First-principles data

Ba8PdPtAu2 in P2/m / r²SCAN / single-crystal elastic constant C44: 10.5 GPa / single-crystal elastic constant C55: 11.7 GPa / single-crystal elastic constant C66: 9.5 GPa / single-crystal elastic constant C15: 0.1 GPa / single-crystal elastic constant C25: 0.8 GPa / single-crystal elastic constant C35: 0.4 GPa
Sc$_{6}$Ge$_{2}$SbTe$_{3}$ in #12 / r²SCAN / single-crystal elastic constant C11: 145 GPa / single-crystal elastic constant C12: 29.1 GPa / single-crystal elastic constant C13: 33.7 GPa / single-crystal elastic constant C22: 130 GPa / single-crystal elastic constant C23: 55.5 GPa / single-crystal elastic constant C33: 123 GPa
Zn$_{4}$La$_{3}$Ca in #123 / r²SCAN / single-crystal elastic constant C11: 87.9 GPa / single-crystal elastic constant C12: 16.9 GPa / single-crystal elastic constant C13: 33.8 GPa / single-crystal elastic constant C33: 70.8 GPa / single-crystal elastic constant C44: 33.2 GPa / single-crystal elastic constant C66: 20.3 GPa
Ta$_{2}$Cu$_{3}$Tl$_{3}$S$_{8}$ in #5 / r2SCAN+rVV10 / single-crystal elastic constant C44: 6.0 GPa / single-crystal elastic constant C55: 12.1 GPa / single-crystal elastic constant C66: 13.9 GPa / single-crystal elastic constant C15: -0.7 GPa / single-crystal elastic constant C25: -1.7 GPa / single-crystal elastic constant C35: 2.6 GPa
Zn$_{4}$AuIr$_{2}$ in #65 / r²SCAN / single-crystal elastic constant C11: 256 GPa / single-crystal elastic constant C12: 133 GPa / single-crystal elastic constant C13: 131 GPa / single-crystal elastic constant C22: 288 GPa / single-crystal elastic constant C23: 84.9 GPa / single-crystal elastic constant C33: 267 GPa
CaLa2HfP4 in P2/m / r²SCAN / single-crystal elastic constant C11: 154 GPa / single-crystal elastic constant C12: 42.7 GPa / single-crystal elastic constant C13: 55.8 GPa / single-crystal elastic constant C22: 146 GPa / single-crystal elastic constant C23: 54.0 GPa / single-crystal elastic constant C33: 138 GPa
Al$_{2}$Ta$_{3}$N in #213 / r²SCAN / single-crystal elastic constant C11: 382 GPa / single-crystal elastic constant C12: 149 GPa / single-crystal elastic constant C44: 144 GPa
Sn$_{3}$ZnSr$_{3}$ in #12 / r²SCAN / single-crystal elastic constant C11: 72.3 GPa / single-crystal elastic constant C12: 23.6 GPa / single-crystal elastic constant C13: 17.9 GPa / single-crystal elastic constant C22: 71.5 GPa / single-crystal elastic constant C23: 19.9 GPa / single-crystal elastic constant C33: 83.4 GPa
ZnAuScCa in #99 / r²SCAN / single-crystal elastic constant C11: 96.8 GPa / single-crystal elastic constant C12: 49.2 GPa / single-crystal elastic constant C13: 42.6 GPa / single-crystal elastic constant C33: 109 GPa / single-crystal elastic constant C44: 36.8 GPa / single-crystal elastic constant C66: 50.5 GPa
YTiAu6 in Pmm2 / r²SCAN / single-crystal elastic constant C11: 208 GPa / single-crystal elastic constant C12: 104 GPa / single-crystal elastic constant C13: 95.8 GPa / single-crystal elastic constant C22: 148 GPa / single-crystal elastic constant C23: 117 GPa / single-crystal elastic constant C33: 210 GPa
Ti$_{4}$MgLa$_{3}$O$_{12}$ in #1 / r2SCAN+U / single-crystal elastic constant C11: 237 GPa / single-crystal elastic constant C12: 130 GPa / single-crystal elastic constant C13: 110 GPa / single-crystal elastic constant C22: 290 GPa / single-crystal elastic constant C23: 127 GPa / single-crystal elastic constant C33: 285 GPa
Ti3Pd2Al3 in Immm / r²SCAN / single-crystal elastic constant C11: 170 GPa / single-crystal elastic constant C12: 93.1 GPa / single-crystal elastic constant C13: 129 GPa / single-crystal elastic constant C22: 176 GPa / single-crystal elastic constant C23: 114 GPa / single-crystal elastic constant C33: 186 GPa
SnAgLa$_{3}$S$_{7}$ in #173 / r²SCAN / single-crystal elastic constant C11: 103 GPa / single-crystal elastic constant C12: 33.7 GPa / single-crystal elastic constant C13: 48.5 GPa / single-crystal elastic constant C33: 80.5 GPa / single-crystal elastic constant C44: 33.6 GPa
BiBa$_{3}$N in #194 / r2SCAN+rVV10 / single-crystal elastic constant C11: 61.1 GPa / single-crystal elastic constant C12: 13.8 GPa / single-crystal elastic constant C13: 8.1 GPa / single-crystal elastic constant C33: 81.4 GPa / single-crystal elastic constant C44: 8.2 GPa
Ta$_{2}$InBiO$_{8}$ in #2 / r²SCAN / single-crystal elastic constant C24: 6.7 GPa / single-crystal elastic constant C25: -5.5 GPa / single-crystal elastic constant C26: -6.8 GPa / single-crystal elastic constant C34: -5.5 GPa / single-crystal elastic constant C35: -11.7 GPa / single-crystal elastic constant C36: -3.1 GPa
AuBaTe$_{2}$ in #122 / r2SCAN+rVV10 / single-crystal elastic constant C11: 64.8 GPa / single-crystal elastic constant C12: 54.1 GPa / single-crystal elastic constant C13: 25.1 GPa / single-crystal elastic constant C33: 52.5 GPa / single-crystal elastic constant C44: 2.1 GPa / single-crystal elastic constant C66: 31.4 GPa